Simulation summary

crystal & symmetry & method & resistivity at 300 K of a square wire 8 nm wide [μΩ cm] \\
\hline
Hf$_4$CN$_3$ & R$\bar{3}$m, No. 166 & DFT-PBEsol & 22.0 \\